Computed values

1. tetragonal LaAlO3 (lanthanum aluminate) (space group No. 140), neutral Al vacancy (V_Al), Al-rich: r²SCAN unrelaxed formation energy 14.32 eV, change of net moment 1 μB
2. Hf9N8Te8 (space group R-3m): r²SCAN shear modulus 41 GPa, Young's modulus 107 GPa
3. Bi4Si3O12 (space group I-43d): r²SCAN gap slope with pressure 24.0 meV/GPa, calculated gap slope with log volume -1.57 eV, calculated least direct gap slope with log volume -0.83 eV, hydrostatic bulk modulus 65.5 GPa
4. F-43m CdSe(110)/P3221 SiO2(10-10), fit 3: r2SCAN+rVV10 shortest distance across 2.10 Å
5. Mg2Hg4Se5S (space group P1): r2SCANh calculated smallest direct gap 0.956 eV
6. beta-K2SO4-type rubidium tetrachlorocobaltate: r2SCAN+U+rVV10 Curie Weiss temperature -4.9 K
7. β-CoGa: r²SCAN chroma C* 6, lightness L* 74, redness a* 0.00, yellowness b* 6, least plasma energy over polarisations 3.57 eV, ratio of the second-greatest to the greatest of the three principal plasma energies 1
8. monoclinic Cu(VO)2(PO4)2 (space group No. 14): r2SCAN+U electron mass (along b) 6.1 m_e, electron mass (at 15° from [101]) 22 m_e
9. orthorhombic BaCuH3 (space group No. 36): r²SCAN electrons per atom (filled shells, Ba 5p) 6.0, band centre from the valence band top (filled shells, Ba 5p) -13.16 eV, electrons per atom (filled shells, Cu 3d) 9.8, band centre from the valence band top (filled shells, Cu 3d) -2.16 eV, electrons per atom (filled shells, H 1s) 1.5, band centre from the valence band top (filled shells, H 1s) -3.55 eV
10. tetragonal Sc2IrIn (space group No. 123): r²SCAN colour CIELAB (L*) 76, colour CIELAB (a*) 2, colour CIELAB (b*) 4, colour CIELAB (C*) 4
11. beta-potassium silanide: HSE electronic permittivity 3.53, refractive index 1.88, birefringence 0.103, reflectance below the gap 0.093, electronic polarisability 8.74 Å³ per formula unit
12. orthorhombic BaCuMnS3 (space group No. 63): r2SCAN + SOC orbital moments (spins along a, Cu) 0.016 μB, orbital moments (spins along b, Cu) 0.015 μB